Calculated properties

formula	symmetry	system	theory	result
CrMn2Co	Fm-3m	(110)-plane biaxial strain: +0.8%	MEAM (force field)	volume 12 Å³/atom
RaMg2H6	P4/mmm	-	r2SCAN	hole mass (in the ab plane) 0.53 m_e; hole mass (along c) 14 m_e